Calculated properties

Compound	Space group	Method	EPC constant λ	Relative contribution of the three lowest phonon branches to λ [%]	Superconducting critical temperature Tc [K]	Anisotropic superconducting transition temperature [K]	Critical temperature Tc estimated with McMillan's equation [K]	Tc^AD [K]
Y5RuCu4 intermetallic	#123	r²SCAN	0.41	22	0.24	0.32	0.27	0.28
Bi2InTe4 (bismuth indium telluride)	#166	PBEsol + SOC	1.25	22	7.4	7.7	7.1	7.7